ZnSnTe2 (P4/mmm)
functional: PET-MAD-S 1.6 (machine-learned potential)
unit cell volume: 111.6 Å³
number of atoms in the cell: 4

RuIrNiCu (Pmm2)
functional: PET-OMat-S (machine-learned potential)
volume of the conventional unit cell (4 atoms): 51.63 Å³

ZrNb3C4 (I4/mmm)
functional: PBEsol
unit cell volume: 182.2 Å³
number of atoms in the cell: 16
volume per atom: 11.39 Å³

GeBi3SbSe7 (P3m1)
functional: r2SCAN+rVV10
unit cell volume: 329.6 Å³
number of formula units Z: 1

K7Ag5Sb4O16 (P2)
functional: PBEsol
conventional cell volume: 490.3 Å³
number of atoms in the cell: 32

Rb4HgP2 (R-3m)
functional: PET-OMAD-S (machine-learned potential)
unit cell volume (hexagonal axes): 814.6 Å³
number of atoms in the cell: 21

Y3PSb2 (P-3m1)
functional: r2SCAN
volume of the unit cell (Z = 1): 164.3 Å³

HoVO3 (Pnma)
functional: r2SCAN
volume of the conventional unit cell (20 atoms): 221.4 Å³